Computed values

Within r²SCAN, La2Pd4ZnSb3 (P-4m2) is found to have a reflectance (450 nm) of 40 %, a reflectance (550 nm) of 44 %, a reflectance (633 nm) of 47 % and a reflectance (650 nm) of 47 %.

TiSn15H64 (P1) was studied in rev-vdW-DF2, where its density equals 2.52 g/cm³ and its energy above competing phases equals 288 meV/atom.

W2Ni21B6 (Fm-3m) was studied in r²SCAN, where its interband ε2 (0.5 eV) equals 84, its interband ε2 (0.75 eV) equals 67, its interband ε2 (1 eV) equals 40, its interband ε2 (1.25 eV) equals 34, its interband ε2 (1.5 eV) equals 33 and its interband ε2 (2 eV) equals 25.

Within r²SCAN, BaCuB2O5 (C2) is found to have a bulk over shear modulus of 2.37, a longitudinal sound speed of 4.78 km/s, a transverse sound speed of 2.48 km/s, a mean sound speed of 2.78 km/s, a Debye temperature of 350 K and a minimum lattice thermal conductivity of 0.97 W/(m K).